Computed values

## Ge<sub>2</sub>Ir (Fm-3m)
HISS+SOC results
volume of the unit cell: 202.3 Å³
number of atoms in the cell: 12

## TaW (Cmmm)
r2SCAN+rVV10 results
volume of the unit cell (Z = 2): 66.56 Å³

## GaIn<sub>2</sub>Sb<sub>3</sub> (I-4m2)
DFT (PBEsol) results
volume of the unit cell (Z = 2): 391.0 Å³

## Cl<sub>4</sub>K<sub>4</sub>MnS (P3m1)
r2SCAN+rVV10 results
volume of the unit cell: 555.8 Å³
number of formula units Z: 2
volume per atom: 27.79 Å³

## Co2Au2O5 (Cm)
r2SCAN+U results
volume of the unit cell: 199.4 Å³
number of atoms in the cell: 18

## VMn2GaO6 (R3)
DFT (r2SCAN) results
volume of the unit cell (hexagonal axes, Z = 3): 303.3 Å³

## Ag<sub>3</sub>Ni<sub>3</sub>O<sub>4</sub> (R-3m)
DFT (r2SCAN) results
volume of the unit cell (hexagonal axes, Z = 3): 433.8 Å³

## ordered Mg<sub>5</sub>Al<sub>1.5</sub>In<sub>0.5</sub> (Cm)
PET-MAD-S 1.6 (machine-learned potential) results
volume of the unit cell (28 atoms): 603.4 Å³
volume per atom: 21.55 Å³

## B2 nickel monoaluminide
r2SCAN-L results
volume of the unit cell: 23.58 Å³
number of formula units Z: 1

## ordered Mg<sub>0.25</sub>Cd<sub>0.5</sub>Zn<sub>0.25</sub>S (Amm2)
DFT (PBE) results
volume of the unit cell: 398.5 Å³
number of atoms in the cell: 16

## CeIr<sub>5</sub> (P6/mmm)
DFT (PBEsol) results
volume of the unit cell: 102.4 Å³
number of atoms in the cell: 6

## As<sub>4</sub>ClNaO<sub>6</sub> (R3m)
vdW-DF3-opt2 results
volume of the unit cell (hexagonal axes): 626.0 Å³
number of atoms in the cell: 36

## α-scandium
DFT (PBEsol) results
volume of the unit cell: 47.27 Å³
number of atoms in the cell: 2
volume per atom: 23.63 Å³

## Au<sub>4</sub>Ca<sub>2</sub>K (I4/mmm)
DFT (r2SCAN) results
volume of the unit cell (Z = 2): 345.2 Å³
volume per atom: 24.66 Å³

## LiScSe<sub>2</sub> (P-42<sub>1</sub>m)
DFT (r2SCAN) results
volume of the unit cell: 168.7 Å³
number of atoms in the cell: 8

## wurtzite CdTe (P63mc)
DFT (PBEsol) results
volume of the unit cell: 136.9 Å³
number of atoms in the cell: 4
volume per atom: 34.23 Å³

## LiTe<sub>2</sub>Yb (R-3m)
HSEsol results
volume of the unit cell (hexagonal axes): 321.1 Å³
number of formula units Z: 3
volume per atom: 26.76 Å³

## ordered Cd<sub>0.25</sub>Zn<sub>0.75</sub>S (Amm2)
DFT (PBEsol) results
volume of the unit cell: 329.4 Å³
number of atoms in the cell: 16

## Rh<sub>2</sub>Sc<sub>7</sub>Se<sub>2</sub> (Imm2)
DFT (r2SCAN) results
volume of the unit cell: 445.6 Å³
number of atoms in the cell: 22

## LiMoNaO<sub>4</sub> (Cmcm)
DFT (r2SCAN) results
volume of the unit cell: 374.1 Å³
number of atoms in the cell: 28

## Ru7Rh (P-6m2)
r2SCAN+SOC results
volume of the unit cell: 108.2 Å³
number of atoms in the cell: 8

## Ge<sub>3</sub>Hg<sub>4</sub>S<sub>4</sub>Si (Cm)
DFT (PBEsol) results
remark: doubtful
volume of the unit cell: 527.0 Å³
number of formula units Z: 2

## AgHg<sub>3</sub>Li<sub>12</sub> (Pm-3m)
SevenNet-l3i5 (machine-learned potential) results
volume of the unit cell (Z = 1): 280.5 Å³

## potassium peroxide (K<sub>2</sub>O<sub>2</sub>) (Cmce)
revTPSS results
volume of the unit cell: 307.5 Å³
number of atoms in the cell: 16

## Hf<sub>2</sub>KNO<sub>3</sub> (Cmcm)
DFT (PBE) results
volume of the unit cell: 381.1 Å³
number of formula units Z: 4

## Ge<sub>2</sub>NiPt (Pmc2<sub>1</sub>)
DFT (PBEsol) results
volume of the unit cell: 116.7 Å³
number of formula units Z: 2

## rock salt hafnium nitride
DFT (PBEsol) results
volume of the unit cell: 90.94 Å³
number of atoms in the cell: 8
volume per atom: 11.37 Å³

## molybdenum triselenide (MoSe<sub>3</sub>) (P1)
r2SCAN+rVV10 results
volume of the unit cell: 1629 Å³
number of atoms in the cell: 72

## Tl2BaSe2 (R-3m)
r2SCAN+rVV10 results
volume of the unit cell (hexagonal axes, Z = 3): 499.9 Å³
volume per atom: 33.33 Å³

## Ag<sub>3</sub>Ga<sub>2</sub>P<sub>3</sub> (Pm)
r2SCAN+rVV10 results
volume of the unit cell (80 atoms): 1506 Å³

## TaW2ReS8 (P2/m)
r2SCAN+D3(BJ) results
volume of the unit cell (Z = 1): 218.3 Å³

## Co<sub>3</sub>Mn<sub>3</sub>N<sub>2</sub>Ni<sub>2</sub> (P-4m2)
DFT (PBEsol) results
volume of the unit cell (10 atoms): 100.4 Å³